compound & symmetry & method & remark & result \\
\hline
CrMgSiO$_4$ & Imma & r²SCAN+rVV10 & - & net magnetic moment 0.00 μB/formula unit \\
Sr2YbNbO6 & P21/c & r²SCANh & in its own antiferromagnetic order & total magnetic moment 0.00 μB per formula unit \\
RhAuSr$_2$O$_6$ & C2/m & r2SCAN meta-GGA & - & total spin moment 0.00 μB/formula unit \\
CrNbV2O8 & Cm & r²SCAN+U & - & total magnetization per formula unit 5.00 μ_B \\
Mn$_3$GeAs$_2$ & P6$_3$/mmc & r2SCAN meta-GGA & - & total spin moment 10.41 μB/formula unit \\
In$_4$LaBa & Pmma & r2SCAN meta-GGA & - & total spin moment 0.76 μB per formula unit \\
Fe$_5$Si & P$\bar{3}$m1 & r2SCAN meta-GGA & - & net moment per formula unit 12.5 μB \\
delafossite silver ferrite & R$\bar{3}$m & r²SCAN+U & - & magnetic moment 0.00 μB/formula unit \\
TlLiO$_2$ & P4$_1$2$_1$2 & r2SCAN meta-GGA & - & total spin moment 0.00 μB per formula unit \\
Ca$_8$K$_2$O$_9$ & R$\bar{3}$m & r2SCAN meta-GGA & - & net moment 0.00 μB/formula unit \\
SrMn2N2 & I4/mmm & r2SCAN meta-GGA & - & magnetic moment 0.00 μB per formula unit \\
LiIn2F7 & Cmme & r2SCAN meta-GGA & - & total magnetization per formula unit 0.00 μ_B \\